## tetragonal Ba-Ga compound Ba₅Ga in P4/mmm
r²SCAN results
hull distance: 7 meV per atom
cohesive energy: 2.33 eV per atom
density of states at the Fermi energy: 0.45 per eV per atom
γ_band: 6.30 mJ/(mol K²)
D_calc: 3.79 g/cm³

## hexagonal La-Y-Sc compound LaYSc₆ in P6̄m2
r²SCAN results
hull distance: 53 meV per atom
cohesive energy: 3.97 eV per atom
density of states at the Fermi energy: 1.13 per eV per atom
γ_band: 21.36 mJ/(mol K²)
D_calc: 3.75 g/cm³

## orthorhombic Ti-Cu compound Ti₅Cu in Cmmm
r²SCAN results
hull distance: 82 meV per atom
cohesive energy: 4.53 eV per atom
density of states at the Fermi energy: 0.76 per eV per atom
γ_band: 10.74 mJ/(mol K²)
D_calc: 5.13 g/cm³

## rhombohedral Ni-Pd-Sn compound Ni₂PdSn₄ in R3̄m
r²SCAN results
hull distance: 2 meV per atom
cohesive energy: 4.04 eV per atom
density of states at the Fermi energy: 0.31 per eV per atom
γ_band: 5.18 mJ/(mol K²)
D_calc: 8.69 g/cm³
DFT+SOC formation energy: -0.258 eV per atom

## UPd2Si2 in I4/mmm
r²SCAN results
hull distance: 0.0 meV per atom
cohesive energy: 5.34 eV per atom
density of states at the Fermi energy: 0.66 per eV per atom
γ_band: 7.75 mJ/(mol K²)
D_calc: 9.79 g/cm³
DFT+SOC formation energy: -0.739 eV per atom
lab value: Sommerfeld coefficient = 30 mJ/(mol K²) (ThCr2Si2 type, approximate, specific heat)

## orthorhombic Ti-Cu-Zn compound Ti₅CuZn₄ in Pmma
r²SCAN results
hull distance: 31 meV per atom
cohesive energy: 3.53 eV per atom
density of states at the Fermi energy: 0.64 per eV per atom
γ_band: 15.1 mJ/(mol K²)
D_calc: 6.16 g/cm³

## cubic Hf-Nb-Ru compound HfNbRu₂ in Fm3̄m
r²SCAN results
hull distance: 62 meV per atom
cohesive energy: 6.87 eV per atom
density of states at the Fermi energy: 0.78 per eV per atom
γ_band: 7.36 mJ/(mol K²)
D_calc: 12.07 g/cm³
DFT+SOC formation energy: -0.531 eV per atom

## tetragonal V-Rh-Pt compound VRhPt₁₄ in P4/mmm
r²SCAN results
hull distance: 16 meV per atom
cohesive energy: 5.76 eV per atom
density of states at the Fermi energy: 1.30 per eV per atom
γ_band: 49.0 mJ/(mol K²)
D_calc: 19.87 g/cm³
DFT+SOC formation energy: -0.148 eV per atom

## orthorhombic Y-Fe-In compound Y₆Fe₂In in Immm
r²SCAN results
hull distance: 42 meV per atom
cohesive energy: 4.19 eV per atom
density of states at the Fermi energy: 0.75 per eV per atom
γ_band: 15.84 mJ/(mol K²)
D_calc: 5.29 g/cm³

## cubic BaPtAs
r2SCAN+rVV10 results
hull distance: 0.0 meV per atom
cohesive energy: 4.95 eV per atom
density of states at the Fermi energy: 0.29 per eV per atom
γ_band: 2.04 mJ/(mol K²)
D_calc: 8.88 g/cm³
DFT+SOC formation energy: -1.125 eV per atom

## LaPdAs in P63/mmc
r²SCAN results
hull distance: 0.0 meV per atom
cohesive energy: 5.03 eV per atom
density of states at the Fermi energy: 0.11 per eV per atom
γ_band: 0.81 mJ/(mol K²)
D_calc: 7.90 g/cm³

## orthorhombic Ca-Pt-Au compound Ca₂Pt₅Au₅ in Pmmm
r²SCAN results
hull distance: 25 meV per atom
cohesive energy: 4.65 eV per atom
density of states at the Fermi energy: 0.38 per eV per atom
γ_band: 10.8 mJ/(mol K²)
D_calc: 14.61 g/cm³
DFT+SOC formation energy: -0.506 eV per atom

## tetragonal V-Ni-Ga compound V₂Ni₉Ga in P4/mmm
r²SCAN results
hull distance: 23 meV per atom
cohesive energy: 4.74 eV per atom
density of states at the Fermi energy: 0.65 per eV per atom
γ_band: 18.4 mJ/(mol K²)
D_calc: 8.86 g/cm³

## tetragonal Ca-Pt-In compound CaPtIn₅ in P4/mmm
r²SCAN results
hull distance: 16 meV per atom
cohesive energy: 3.32 eV per atom
density of states at the Fermi energy: 0.33 per eV per atom
γ_band: 5.46 mJ/(mol K²)
D_calc: 8.08 g/cm³
DFT+SOC formation energy: -0.497 eV per atom

## trigonal TiSbPoO₆ in P312
r²SCAN results
hull distance: 151 meV per atom
cohesive energy: 4.76 eV per atom
density of states at the Fermi energy: 0.21 per eV per atom
γ_band: 4.41 mJ/(mol K²)
D_calc: 6.85 g/cm³
DFT+SOC formation energy: -1.771 eV per atom

## rhombohedral Y₈NTe₄Se₃ in R3̄m
r2SCAN+rVV10 results
hull distance: 85 meV per atom
cohesive energy: 5.36 eV per atom
density of states at the Fermi energy: 0.38 per eV per atom
γ_band: 14.2 mJ/(mol K²)
D_calc: 6.09 g/cm³
DFT+SOC formation energy: -1.749 eV per atom

## monoclinic V₄Cr₂Ge₃C₃ in C2/c
r²SCAN results
hull distance: 31 meV per atom
cohesive energy: 5.38 eV per atom
density of states at the Fermi energy: 0.62 per eV per atom
γ_band: 17.6 mJ/(mol K²)
D_calc: 6.66 g/cm³

## Sc2MnGe2 in C2/m
r²SCAN results
hull distance: 24 meV per atom
cohesive energy: 4.55 eV per atom
density of states at the Fermi energy: 0.31 per eV per atom
γ_band: 3.65 mJ/(mol K²)
D_calc: 5.31 g/cm³

## trigonal Rb₃Na₂CuF₉ (rubidium sodium copper fluoride) in P3̄m1
r²SCAN results
hull distance: 34 meV per atom
cohesive energy: 3.58 eV per atom
density of states at the Fermi energy: 0.73 per eV per atom
γ_band: 25.9 mJ/(mol K²)
D_calc: 3.92 g/cm³

## tetragonal Li₂YScAg₂In₂ in P4̄m2
r²SCAN results
hull distance: 6 meV per atom
cohesive energy: 3.16 eV per atom
density of states at the Fermi energy: 0.17 per eV per atom
γ_band: 3.28 mJ/(mol K²)
D_calc: 6.37 g/cm³

## zeta-MnZn₁₃
r²SCAN results
hull distance: 11 meV per atom
cohesive energy: 1.61 eV per atom
density of states at the Fermi energy: 0.21 per eV per atom
γ_band: 7.0 mJ/(mol K²)
D_calc: 7.44 g/cm³

## Zr2IrZn16 in R3m
r²SCAN results
hull distance: 36 meV per atom
cohesive energy: 2.44 eV per atom
density of states at the Fermi energy: 0.25 per eV per atom
γ_band: 11.2 mJ/(mol K²)
D_calc: 8.45 g/cm³
DFT+SOC formation energy: -0.222 eV per atom

## monoclinic Cu₂GaTeS₂ in Cc
r²SCAN results
hull distance: 64 meV per atom
cohesive energy: 3.58 eV per atom
density of states at the Fermi energy: 0.52 per eV per atom
γ_band: 7.26 mJ/(mol K²)
D_calc: 5.20 g/cm³
DFT+SOC formation energy: -0.439 eV per atom

## hexagonal LaCuSi (lanthanum copper silicide) in P6₃/mmc
r²SCAN results
hull distance: 0.0 meV per atom
cohesive energy: 4.83 eV per atom
density of states at the Fermi energy: 0.29 per eV per atom
γ_band: 2.07 mJ/(mol K²)
D_calc: 5.93 g/cm³

## monoclinic CrTi₄Te₈ (chromium titanium telluride) in C2/m
r2SCAN+rVV10 results
hull distance: 4 meV per atom
cohesive energy: 4.13 eV per atom
density of states at the Fermi energy: 0.45 per eV per atom
γ_band: 13.8 mJ/(mol K²)
D_calc: 6.23 g/cm³
DFT+SOC formation energy: -0.779 eV per atom

## tetragonal KCoOsP₂ (potassium cobalt osmium phosphide) in I4̄m2
r²SCAN results
hull distance: 0.0 meV per atom
cohesive energy: 4.66 eV per atom
density of states at the Fermi energy: 0.33 per eV per atom
γ_band: 3.90 mJ/(mol K²)
D_calc: 6.06 g/cm³
DFT+SOC formation energy: -0.561 eV per atom

## monoclinic Ni-Sn compound Ni₇Sn₈ in P2/m
r²SCAN results
hull distance: 15 meV per atom
cohesive energy: 4.09 eV per atom
density of states at the Fermi energy: 0.35 per eV per atom
γ_band: 12.4 mJ/(mol K²)
D_calc: 8.84 g/cm³
DFT+SOC formation energy: -0.178 eV per atom

## tetragonal Zr-Nb-Ru compound Zr₃NbRu₂ in P4/mmm
r²SCAN results
hull distance: 48 meV per atom
cohesive energy: 6.45 eV per atom
density of states at the Fermi energy: 0.64 per eV per atom
γ_band: 9.06 mJ/(mol K²)
D_calc: 8.59 g/cm³

## orthorhombic Y₂Rh₂Si₃ (yttrium rhodium silicide) in Cmcm
r²SCAN results
hull distance: 96 meV per atom
cohesive energy: 5.75 eV per atom
density of states at the Fermi energy: 0.49 per eV per atom
γ_band: 8.12 mJ/(mol K²)
D_calc: 6.33 g/cm³

## Sc5Ru4Cd in P4/mmm
r²SCAN results
hull distance: 0.0 meV per atom
cohesive energy: 5.21 eV per atom
density of states at the Fermi energy: 0.57 per eV per atom
γ_band: 13.3 mJ/(mol K²)
D_calc: 7.06 g/cm³

## monoclinic Zr₂TiS₄ (zirconium titanium sulfide) in C2/m
r²SCAN results
hull distance: 54 meV per atom
cohesive energy: 5.73 eV per atom
density of states at the Fermi energy: 0.38 per eV per atom
γ_band: 6.23 mJ/(mol K²)
D_calc: 4.38 g/cm³

## tetragonal Ag-Au-Sn compound AgAu₁₄Sn in P4/mmm
r²SCAN results
hull distance: 21 meV per atom
cohesive energy: 3.39 eV per atom
density of states at the Fermi energy: 0.34 per eV per atom
γ_band: 12.8 mJ/(mol K²)
D_calc: 17.36 g/cm³
DFT+SOC formation energy: -0.008 eV per atom